{"formula": "Be3 O4 Sr1", "sg": "P-62c", "case": "native Be interstitial", "xc": "r2SCAN with HSE06 band edges", "transition level above valence band (+2/+1) [eV]": 3.45, "transition level below conduction band (+2/+1) [eV]": 2.27, "transition level above valence band (+1/0) [eV]": 4.05, "transition level below conduction band (+1/0) [eV]": 1.67, "transition level above valence band (0/-1) [eV]": 5.36, "transition level below conduction band (0/-1) [eV]": 0.36}
{"formula": "Br5 Cd1 Cs1 Rb2", "sg": "I4/mcm", "xc": "r2SCAN+rVV10", "nearest neighbours (Cd–Br) [Å]": 2.59, "nearest neighbours (Rb–Br) [Å]": 3.34, "nearest neighbours (Cs–Br) [Å]": 3.82}
{"formula": "scheelite-type BaWO₄", "sg": "I4₁/a", "case": "+4.5% shear strain between [001] and [110]", "xc": "r2SCAN", "remark": "doubtful", "mean electron effective mass [m_e]": 1.73}
{"formula": "Hf3 O8 Ti1", "sg": "R-3m", "case": "at 16 GPa", "xc": "WC", "mean electron effective mass [m_e]": 1.98}
{"formula": "YOF", "sg": "R-3m", "case": "Co migration by the interstitial mechanism, rhombohedral, charge +1, unpaired electrons: 2", "xc": "HSE06", "remark": "In r2SCAN the search met a form with two or more host atoms on other elements' sites, 1.6 eV under the path's top", "migration barrier (within the (0 0 1) plane) [eV]": 2.14}
{"formula": "Ge3 N5 Y1", "sg": "Pna2₁", "xc": "r2SCAN", "density [g/cm³]": 5.20, "cohesive energy [eV/atom]": 4.92}
{"formula": "Zr6CuAu", "sg": "Pm-3", "xc": "r2SCAN", "states at Fermi level with spin-orbit coupling [per eV per atom]": 1.17}
{"formula": "BaAgIrF6", "sg": "P312", "xc": "HSE06", "calculated least direct gap [eV]": 3.87, "calculated band gap with spin-orbit coupling [eV]": 3.36, "calculated least direct gap with spin-orbit coupling [eV]": 3.42}
{"formula": "Al3 As1 P2", "sg": "P3m1", "xc": "r2SCAN", "lowest optical phonon at the zone centre (negative if imaginary) [cm⁻¹]": 84.06, "mean lattice thermal conductivity at 300 K [W/(m K)]": 59.48, "lattice thermal conductivity across the c axis at 300 K [W/(m K)]": 68.41, "lattice thermal conductivity along the c axis at 300 K [W/(m K)]": 41.61, "mean lattice thermal conductivity at 300 K with a single isotope of each element [W/(m K)]": 59.48}
{"formula": "tetragonal CHN", "xc": "LDA", "volume [Å³/atom]": 11.0}
{"formula": "(11-20)-oriented Au1 C1 Nb2 surface", "sg": "R3m", "case": "7.8 Å film", "xc": "PET-OMat-S (machine-learned potential)", "surface energy [J/m2]": 2.10}
{"formula": "Cl3 H1 I4 K8", "sg": "R-3m", "xc": "r2SCAN+rVV10", "energy above hull [meV/atom]": 31, "cohesive energy [eV/atom]": 2.93, "density [g/cm³]": 2.71, "formation energy with spin-orbit coupling [eV/atom]": -1.705}
{"formula": "Cu5GaGe", "sg": "Cmcm", "xc": "r2SCAN", "resistivity times mean free path along worst axis [×10⁻¹⁶ Ω m²]": 13.3}
{"formula": "Au1 Hf6 Sn1", "sg": "Pm-3", "xc": "LDA", "remark": "doubtful: it includes the strain energy of another functional's geometry", "formation energy [eV/atom]": -0.31}
{"formula": "3R-ZrCl2", "sg": "R3m", "xc": "r2SCAN+rVV10", "hole mass (in the ab plane) [m_e]": 0.47}
{"formula": "Au4 Ba1 Pd2", "sg": "I4/mmm", "xc": "optB88-vdW", "remark": "doubtful: the k-mesh, or the interpolation on it, may be too coarse", "density of states within about 0.4 eV of the Fermi level [states/eV per atom]": 0.369}
{"formula": "hexagonal La2O3", "sg": "P-3m1", "case": "Y on La's site next to interstitial O", "xc": "HSE06", "binding energy (positive if they attract) (Fermi level at mid-gap) [eV]": 0.22, "binding energy (positive if they attract) (between neutral defects) [eV]": 0.24}
{"formula": "Ni2V3W(PO4)6", "sg": "P1", "xc": "r2SCAN+U", "electrons per atom (filled shells, P 3p)": 1.0, "band centre from the valence band top (filled shells, P 3p) [eV]": -7.05, "electrons per atom (filled shells, O 2p)": 5.0, "band centre from the valence band top (filled shells, O 2p) [eV]": -4.90}
{"formula": "Ba1 F1 Se2 Y1", "sg": "P4/mmm", "xc": "BEEF-vdW", "elastic Debye temperature [K]": 273.8}
{"formula": "Ca2NiAu", "sg": "Pmma", "case": "(001) surface", "xc": "RPBE", "adsorption energy of CO by RPBE [eV]": -1.50}
{"formula": "In4 S3", "sg": "C2/m", "xc": "r2SCAN", "density [g/cm³]": 4.03, "cohesive energy [eV/atom]": 3.20}
{"formula": "Sc9Bi3C2N", "sg": "P-3m1", "xc": "HSEsol", "volume [Å³/atom]": 18.1}
{"formula": "Ca5 O6 Sr1", "sg": "C2/m", "case": "Sr vacancy", "xc": "r2SCAN with HSE06 band edges", "transition level above valence band (-1/-2) [eV]": 1.38, "transition level below conduction band (-1/-2) [eV]": 3.81}
{"formula": "Mo3 S2 Se8 W2", "sg": "Cm", "xc": "r2SCAN+D3(BJ)", "hole mass (harmonic mean over directions) [m_e]": 0.838}
{"formula": "monoclinic SiAs", "case": "at 300 K", "xc": "r2SCAN+rVV10", "frequency below which heat is carried in 100 nm grains (50%) [cm-1]": 83, "frequency below which heat is carried in 100 nm grains (90%) [cm-1]": 143}
{"formula": "hR24-WB₃", "xc": "r2SCAN", "shear modulus [GPa]": 254, "Young's modulus [GPa]": 594, "Poisson ratio": 0.17, "density [g/cm³]": 9.82, "hydrostatic bulk modulus [GPa]": 299, "universal anisotropy index": 0.23}
{"formula": "Ag2 Al4 La1", "sg": "Cmmm", "xc": "r2SCAN", "field gradient Vzz (La) [×10²¹ V/m²]": 6.58, "field gradient's asymmetry (La)": 0.06, "quadrupole coupling size (La) [MHz]": 32.8, "highest NQR line (La) [MHz]": 7.03}
{"formula": "delafossite CuAlO2", "sg": "R-3m", "case": "Mn on Cu's site", "xc": "HSE06", "transition level above valence band (+1/0) [eV]": 1.91, "transition level below conduction band (+1/0) [eV]": 1.57}
{"formula": "Ag2 As1 F5 O1", "sg": "Imm2", "xc": "r2SCAN", "mean electron effective mass [m_e]": 0.55}
{"formula": "Al1 In1 N2", "sg": "Pna2₁", "xc": "r2SCAN", "electron density of states mass [m_e]": 0.22, "effective density of conduction states at 300 K [per cm³]": 2.6e+18, "distance to the next conduction band [eV]": 2.51, "hole mass [m_e]": 2.1, "hole density of states mass [m_e]": 3.0, "effective density of valence states at 300 K [per cm³]": 1.3e+20}
{"formula": "As4 Ca2 Cu1 Rh3", "sg": "P-4m2", "xc": "r2SCAN", "width of hyperbolic range [eV]": 0.00, "mean interband ε2 from 800 to 2500 nm": 32}
{"formula": "Mn₆(PO₄)₄·H₂O", "sg": "Cc", "xc": "r2SCAN+U", "elastic constant (C46) [GPa]": 1.8}